Computed values

NaIrF6 (C2/m) by r2SCAN -> mean Bader charge (Na) 0.92 e, mean Bader charge (Ir) 2.55 e, mean Bader charge (F) -0.58 e
MgFe6As4 (P-6m2) by r2SCAN (remark: metallic, and in good metals electrons carry most of the heat) -> bulk over shear modulus 2.21, longitudinal sound speed 4.76 km/s, transverse sound speed 2.53 km/s, mean sound speed 2.82 km/s, Debye temperature 346 K, minimum lattice thermal conductivity 0.93 W/(m K)